Simulation summary

r²SCAN run on SrCaSnN (#63) finished: principal EFG component Vzz at the Sr site = 8.66 ×10²¹ V/m², quadrupole asymmetry parameter for strontium = 0.32, modulus of the strontium nuclear quadrupole coupling e²Qq/h = 63.9 MHz, frequency of the uppermost Sr NQR line = 10.6 MHz, principal EFG component Vzz at the Ca site = -4.83 ×10²¹ V/m², quadrupole asymmetry parameter for calcium = 0.37
r²SCAN run on ScInGe (Cmcm) finished: principal EFG component Vzz at the Sc site = 1.29 ×10²¹ V/m², quadrupole asymmetry parameter for scandium = 0.55, modulus of the scandium nuclear quadrupole coupling e²Qq/h = 6.88 MHz, frequency of the uppermost Sc NQR line = 1.43 MHz, principal EFG component Vzz at the In site = -9.78 ×10²¹ V/m², quadrupole asymmetry parameter for indium = 0.65
r²SCAN run on CaRhGe2 (#63) finished: principal EFG component Vzz at the Ca site = 1.44 ×10²¹ V/m², quadrupole asymmetry parameter for calcium = 0.16, modulus of the calcium nuclear quadrupole coupling e²Qq/h = 1.42 MHz, frequency of the uppermost Ca NQR line = 0.304 MHz, principal EFG component Vzz at the Rh site = 3.66 ×10²¹ V/m², quadrupole asymmetry parameter for rhodium = 0.68
r2SCAN+rVV10 run on Cs2SnPo3 (#12) finished: principal EFG component Vzz at the Sn site = -10.3 ×10²¹ V/m², quadrupole asymmetry parameter for tin = 0.69
r²SCAN run on Ca5In (#123) finished: principal EFG component Vzz at the In site = -4.78 ×10²¹ V/m², quadrupole asymmetry parameter for indium = 0.00, modulus of the indium nuclear quadrupole coupling e²Qq/h = 89.2 MHz, frequency of the uppermost In NQR line = 14.9 MHz
r2SCAN+U run on Sc2CrSbO8 (#65) finished: principal EFG component Vzz at the Sc site = -0.30 ×10²¹ V/m², quadrupole asymmetry parameter for scandium = 0.86, modulus of the scandium nuclear quadrupole coupling e²Qq/h = 1.60 MHz, frequency of the uppermost Sc NQR line = 0.315 MHz, principal EFG component Vzz at the Cr site = -1.22 ×10²¹ V/m², quadrupole asymmetry parameter for chromium = 0.87
r2SCAN+rVV10 run on Cs2U2SnTe6 (#12) finished: principal EFG component Vzz at the Cs site = -7.84 ×10²¹ V/m², quadrupole asymmetry parameter for cesium = 0.25, modulus of the cesium nuclear quadrupole coupling e²Qq/h = 0.650 MHz, frequency of the uppermost Cs NQR line = 0.138 MHz, principal EFG component Vzz at the Sn site = -3.07 ×10²¹ V/m², quadrupole asymmetry parameter for tin = 0.10
r²SCAN run on Na3Ac2(BO3)3 (#38) finished: principal EFG component Vzz at the Ac site = 18.5 ×10²¹ V/m², quadrupole asymmetry parameter for actinium = 0.60
r²SCAN run on Sc3PdCu2In3 (#189) finished: principal EFG component Vzz at the In site = 6.39 ×10²¹ V/m², quadrupole asymmetry parameter for indium = 0.54, modulus of the indium nuclear quadrupole coupling e²Qq/h = 119 MHz, frequency of the uppermost In NQR line = 19.4 MHz
r2SCAN+rVV10 run on C17H15BrF3NO3 (#4) finished: principal EFG component Vzz at the N site = -3.07 ×10²¹ V/m², quadrupole asymmetry parameter for nitrogen = 0.08, modulus of the nitrogen nuclear quadrupole coupling e²Qq/h = 1.52 MHz, frequency of the uppermost N NQR line = 1.17 MHz, principal EFG component Vzz at the Br site = 74.1 ×10²¹ V/m², quadrupole asymmetry parameter for bromine = 0.12
r2SCAN+rVV10 run on elpasolite Cs2NaGdCl6 finished: principal EFG component Vzz at the Cs site = 0.00 ×10²¹ V/m², principal EFG component Vzz at the Na site = 0.00 ×10²¹ V/m², principal EFG component Vzz at the Gd site = 0.00 ×10²¹ V/m², principal EFG component Vzz at the Cl site = 2.73 ×10²¹ V/m², quadrupole asymmetry parameter for chlorine = 0.00, modulus of the chlorine nuclear quadrupole coupling e²Qq/h = 5.39 MHz
r2SCAN+rVV10 run on C12H24B2F8Na5NdO21 (R32) finished: principal EFG component Vzz at the B site = -0.186 ×10²¹ V/m², quadrupole asymmetry parameter for boron = 0.00, modulus of the boron nuclear quadrupole coupling e²Qq/h = 0.182 MHz, frequency of the uppermost B NQR line = 0.091 MHz
r²SCAN run on MgPdAl2 (#63) finished: principal EFG component Vzz at the Mg site = 2.03 ×10²¹ V/m², quadrupole asymmetry parameter for magnesium = 0.96, modulus of the magnesium nuclear quadrupole coupling e²Qq/h = 9.76 MHz, frequency of the uppermost Mg NQR line = 2.60 MHz, principal EFG component Vzz at the Pd site = 4.37 ×10²¹ V/m², quadrupole asymmetry parameter for palladium = 0.09
r²SCAN run on Sc4NiRh2Pd (#166) finished: principal EFG component Vzz at the Ni site = 0.62 ×10²¹ V/m², quadrupole asymmetry parameter for nickel = 0.00, modulus of the nickel nuclear quadrupole coupling e²Qq/h = 2.42 MHz, frequency of the uppermost Ni NQR line = 1.21 MHz, principal EFG component Vzz at the Rh site = -0.06 ×10²¹ V/m², quadrupole asymmetry parameter for rhodium = 0.00
r2SCAN+rVV10 run on TlCuTiTe3 (#11) finished: principal EFG component Vzz at the Tl site = 9.77 ×10²¹ V/m², quadrupole asymmetry parameter for thallium = 0.06, principal EFG component Vzz at the Cu site = 1.38 ×10²¹ V/m², quadrupole asymmetry parameter for copper = 0.11, modulus of the copper nuclear quadrupole coupling e²Qq/h = 7.36 MHz, frequency of the uppermost Cu NQR line = 3.69 MHz
r²SCAN run on Y2Ag3Sn (#69) finished: principal EFG component Vzz at the Sn site = 8.07 ×10²¹ V/m², quadrupole asymmetry parameter for tin = 0.22